Computed values

| formula | symmetry | method | remark | result |
|---|---|---|---|---|
| YZnSn2 | P4/nmm | r²SCAN | - | unit-cell volume (8 atoms) 186.0 Å³ |
| AuNi3 | Pm-3m | HSE06 | - | unit-cell volume (Z = 1) 50.52 Å³; volume per atom 12.63 Å³ |
| K2SrPbSi2O7 | P3 | SevenNet-0 (machine-learned potential) | - | unit-cell volume 229.6 Å³; number of formula units Z 1 |
| Sc2ZrTi2N5 | C2/m | r²SCAN | - | unit-cell volume (Z = 2) 214.2 Å³ |
| K2NaLiPbO4 | Cm | SevenNet-l3i5 (machine-learned potential) | - | unit-cell volume 285.7 Å³; number of atoms in the cell 18 |
| BaCu4S4 | I4/m | r²SCAN | - | unit-cell volume 339.1 Å³; number of formula units Z 2; volume per atom 18.84 Å³ |
| SrZnO2 | I-42d | r²SCAN | - | unit-cell volume (Z = 4) 227.4 Å³ |
| BiTiO3 | Fd-3m | r2SCAN+U+rVV10 | - | unit-cell volume (Z = 16) 1051 Å³ |
| Pt3AgO6 | Cmmm | PBEsol | - | unit-cell volume 231.8 Å³; number of atoms in the cell 20 |
| HgBr | I4/mmm | rev-vdW-DF2 | - | unit-cell volume (8 atoms) 244.6 Å³ |
| ordered Zr0.5Hf0.5O2 | P21/c | PBEsol | - | unit-cell volume (12 atoms) 151.1 Å³; volume per atom 12.59 Å³ |
| Th2Co2Au | Cmmm | r²SCAN | - | unit-cell volume 201.3 Å³; number of formula units Z 2; volume per atom 20.13 Å³ |
| α-GeS | - | PET-MAD (a learned potential that was trained on r2SCAN), at its own relaxed structure and not DFT's | - | unit-cell volume (8 atoms) 175.8 Å³ |
| WH | P63/mmc | HSE06 | - | unit-cell volume 34.83 Å³; number of atoms in the cell 4; volume per atom 8.709 Å³ |
| KNiO2 | C2/m | r²SCAN | - | unit-cell volume (8 atoms) 93.44 Å³ |
| CdZn3O4 | Pmn21 | r²SCAN | - | unit-cell volume 204.6 Å³; number of formula units Z 2; volume per atom 12.79 Å³ |
| Cs2AgScBr6 | Fm-3m | LAK | - | unit-cell volume (40 atoms) 1375 Å³; volume per atom 34.38 Å³ |
| HfZrMoNi | P4mm | r²SCAN | - | unit-cell volume (4 atoms) 68.99 Å³ |
| Pb6SnO8 | Fm-3m | r²SCAN | - | unit-cell volume (60 atoms) 1086 Å³; volume per atom 18.10 Å³ |
| Hf2MoNbN4 | I-4m2 | PBEsol | - | unit-cell volume (Z = 2) 172.9 Å³ |
| La2MgVO6 | R-3 | r²SCAN | - | unit-cell volume (hexagonal axes) 356.7 Å³; number of formula units Z 3; volume per atom 11.89 Å³ |
| Rh5Bi8 | C2/m | r2SCAN+rVV10 | - | unit-cell volume (Z = 2) 610.0 Å³; volume per atom 23.46 Å³ |
| CaMgF4 | P4/mmm | MACE-MPA-0 (machine-learned potential) | - | unit-cell volume (Z = 1) 73.46 Å³ |
| antiperovskite Y3InC | - | PBEsol | - | unit-cell volume (5 atoms) 115.1 Å³ |
| MoPtNi2 | I4/mmm | SevenNet-0 (machine-learned potential) | doubtful: it relaxed to a cell whose proportions differ from the given one's by over 8% | unit-cell volume 104.4 Å³; number of formula units Z 2; volume per atom 13.05 Å³ |
| AlZrTe | P-3m1 | r2SCAN+rVV10 | - | unit-cell volume (6 atoms) 148.5 Å³; volume per atom 24.75 Å³ |
| SnPt2SSe5 | P3m1 | r2SCAN+rVV10 | - | unit-cell volume (Z = 1) 202.0 Å³; volume per atom 22.44 Å³ |
| Cs2PdF3Cl | Amm2 | LC-ωPBE | - | unit-cell volume 381.8 Å³; number of formula units Z 2 |
| BaBe2Ge2 | I4/mmm | PBE | - | unit-cell volume (10 atoms) 187.6 Å³ |
| Ag3PaTe4 | P-43m | r2SCAN+rVV10 | - | unit-cell volume (8 atoms) 274.2 Å³; volume per atom 34.27 Å³ |
| CoCuAl | Fmmm | EAM (force field) | doubtful: it relaxed to a cell whose proportions differ from the given one's by over 8% | unit-cell volume 330.4 Å³; number of atoms in the cell 24 |
| SnSi5 | P3m1 | GFN1-xTB (tight binding) | - | unit-cell volume 140.4 Å³; number of atoms in the cell 6; volume per atom 23.41 Å³ |